Simulation summary

- Ca7Sn3O2 (Cmmm, orthorhombic): r²SCAN unit cell volume (24 atoms) 563.8 Å³, volume per atom 23.49 Å³